r2SCAN meta-GGA gives YB (space group P4/mmm) a number of 4d electrons per yttrium atom in filled states of 2.0, an occupied Y 4d band center relative to the Fermi level of -1.74 eV, a number of 2p electrons per boron atom in filled states of 2.5 and an occupied B 2p band center relative to the Fermi level of -3.17 eV.
r2SCAN meta-GGA predicts that TiCoPt2 (space group I4/mmm) has a number of 3d electrons per titanium atom in filled states of 2.9, an occupied Ti 3d band center relative to the Fermi level of -2.65 eV, a number of 3d electrons per cobalt atom in filled states of 7.7, an occupied Co 3d band center relative to the Fermi level of -2.53 eV, a number of 5d electrons per platinum atom in filled states of 8.9 and an occupied Pt 5d band center relative to the Fermi level of -4.09 eV.
r2SCAN meta-GGA gives La5As2O10Cl (space group C2/m) a number of 5d electrons per lanthanum atom in filled states of 1.1, a centre of gravity of the occupied La 5d states with respect to the top of the valence band of -2.50 eV, a number of 4f electrons per lanthanum atom in filled states of 0.2, a centre of gravity of the occupied La 4f states with respect to the top of the valence band of -1.60 eV, a number of 4s electrons per arsenic atom in filled states of 1.3 and a centre of gravity of the occupied As 4s states with respect to the top of the valence band of -6.79 eV.
r2SCAN meta-GGA predicts that La6Ge3S14 (space group P3) has a number of 5d electrons per lanthanum atom in filled states of 1.7, a number of 4f electrons per lanthanum atom in filled states of 0.2, a centre of gravity of the occupied La 4f states with respect to the top of the valence band of -2.13 eV, a number of 4s electrons per germanium atom in filled states of 1.4, a centre of gravity of the occupied Ge 4s states with respect to the top of the valence band of -8.76 eV and a number of 4p electrons per germanium atom in filled states of 2.0.
r2SCAN meta-GGA predicts that IrCo3 (space group Cmmm) has a number of 3d electrons per cobalt atom in filled states of 7.7, an occupied Co 3d band center relative to the Fermi level of -2.97 eV, a number of 5d electrons per iridium atom in filled states of 8.1 and an occupied Ir 5d band center relative to the Fermi level of -3.74 eV.
r2SCAN+rVV10 gives K2CdBrCl3 (space group Immm) a number of 3p electrons per potassium atom in filled states of 6.0, a centre of gravity of the occupied K 3p states with respect to the top of the valence band of -11.94 eV, a number of 4d electrons per cadmium atom in filled states of 10, a centre of gravity of the occupied Cd 4d states with respect to the top of the valence band of -6.79 eV, a number of 4p electrons per bromine atom in filled states of 5.7 and a centre of gravity of the occupied Br 4p states with respect to the top of the valence band of -1.39 eV.
r2SCAN meta-GGA gives In14Ru5Y16 (space group P2/m) a number of 5p electrons per indium atom in filled states of 2.2 and an occupied In 5p band center relative to the Fermi level of -2.12 eV.
r2SCAN+rVV10 gives C34H42Cl2N2 (space group P-1) a number of 2p electrons per carbon atom in filled states of 2.9, a centre of gravity of the occupied C 2p states with respect to the top of the valence band of -4.71 eV, a number of 1s electrons per hydrogen atom in filled states of 0.7, a centre of gravity of the occupied H 1s states with respect to the top of the valence band of -5.22 eV, a number of 2p electrons per nitrogen atom in filled states of 3.8 and a centre of gravity of the occupied N 2p states with respect to the top of the valence band of -3.76 eV.
r2SCAN+U+rVV10 predicts that MnK2Br4Cl2 (space group C2/m) has a number of 3p electrons per chlorine atom in filled states of 5.5 and a centre of gravity of the occupied Cl 3p states with respect to the top of the valence band of -2.18 eV.
r2SCAN meta-GGA predicts that Sn2AlV12Sb (space group Pmmm) has a number of 5p electrons per tin atom in filled states of 3.2, an occupied Sn 5p band center relative to the Fermi level of -3.37 eV, a number of 5s electrons per antimony atom in filled states of 1.4, an occupied Sb 5s band center relative to the Fermi level of -10.86 eV, a number of 5p electrons per antimony atom in filled states of 3.7 and an occupied Sb 5p band center relative to the Fermi level of -4.38 eV.
r2SCAN meta-GGA gives SnGa3Ca4 (space group Pmm2) a number of 4s electrons per gallium atom in filled states of 1.4, an occupied Ga 4s band center relative to the Fermi level of -5.95 eV, a number of 4p electrons per gallium atom in filled states of 2.9, an occupied Ga 4p band center relative to the Fermi level of -1.66 eV, a number of 5s electrons per tin atom in filled states of 1.5 and an occupied Sn 5s band center relative to the Fermi level of -7.24 eV.
r2SCAN meta-GGA predicts that Ti2ZrSe4 (space group C2/m) has a number of 4d electrons per zirconium atom in filled states of 2.9, a number of 3d electrons per titanium atom in filled states of 2.8, an occupied Ti 3d band center relative to the Fermi level of -2.43 eV, a number of 4p electrons per selenium atom in filled states of 4.6 and an occupied Se 4p band center relative to the Fermi level of -4.23 eV.
r2SCAN meta-GGA predicts that NiTa2Ge (space group P-1) has a number of 5d electrons per tantalum atom in filled states of 4.1, an occupied Ta 5d band center relative to the Fermi level of -2.50 eV, a number of 3d electrons per nickel atom in filled states of 8.7, an occupied Ni 3d band center relative to the Fermi level of -2.70 eV, a number of 4s electrons per germanium atom in filled states of 1.3 and an occupied Ge 4s band center relative to the Fermi level of -9.77 eV.
r2SCAN meta-GGA predicts that Al3IrSc3Si2 (space group P-62m) has a number of 3p electrons per silicon atom in filled states of 3.2 and an occupied Si 3p band center relative to the Fermi level of -3.41 eV.
r2SCAN meta-GGA gives Sn3Ir2NiSc2La (space group Amm2) a number of 5d electrons per lanthanum atom in filled states of 2.5, an occupied La 5d band center relative to the Fermi level of -2.83 eV, a number of 4f electrons per lanthanum atom in filled states of 0.2, an occupied La 4f band center relative to the Fermi level of -1.91 eV, a number of 3d electrons per scandium atom in filled states of 1.8 and an occupied Sc 3d band center relative to the Fermi level of -2.23 eV.
r2SCAN meta-GGA gives Bi12O20As (space group I23) a number of 6s electrons per bismuth atom in filled states of 1.7, an occupied Bi 6s band center relative to the Fermi level of -11.25 eV, a number of 6p electrons per bismuth atom in filled states of 1.4, an occupied Bi 6p band center relative to the Fermi level of -6.26 eV, a number of 4s electrons per arsenic atom in filled states of 0.5 and an occupied As 4s band center relative to the Fermi level of -11.43 eV.